Cd(OH)F(10-10) slab in No. 186, atoms: as cut by r2SCAN+rVV10 -> surface semilocal ionisation energy 7.98 eV, surface semilocal electron affinity 5.39 eV
lithiophilite (LiMnPO4) by r2SCAN+U -> shear modulus 46 GPa, Young's modulus 119 GPa